{"formula": "Na₁₅CuSi₁₆O₁₆N₁₆", "sg": "P1", "xc": "derived from HSE06, and from the study of self-trapping (r2SCAN, with the carrier's self-interaction removed), with any spin-orbit correction", "calculated band gap (including any spin-orbit correction) minus the self-trapped hole level depth [eV]": 1.77}
{"formula": "NaAgAl₂F₈", "sg": "P2₁/c", "xc": "derived from HSE06, and from the study of self-trapping (r2SCAN, with the carrier's self-interaction removed), with any spin-orbit correction", "calculated band gap (including any spin-orbit correction) minus the self-trapped hole level depth [eV]": 1.13}
{"formula": "LiZn₂GaO₄", "sg": "Pmn2₁", "xc": "derived from HSE06, and from the study of self-trapping (r2SCAN, with the carrier's self-interaction removed), with any spin-orbit correction", "calculated band gap (including any spin-orbit correction) minus the self-trapped hole level depth [eV]": 2.89}
{"formula": "CsRbC₂O₄", "sg": "P2₁/c", "xc": "derived from HSE06, and from the study of self-trapping (r2SCAN+rVV10, with the carrier's self-interaction removed), with any spin-orbit correction", "calculated band gap (including any spin-orbit correction) minus the self-trapped hole level depth [eV]": 3.00}